Calculated properties

r2SCAN meta-GGA gives La5Cu2Al (space group I4/mcm) a K0 of 41 GPa.

r2SCAN+rVV10 predicts that C5H7ClN2O3S (space group P21/c, no. 14) has a hole effective mass at 2° from the a* axis of 15 m0 and a hole effective mass along [010] of 36 m0.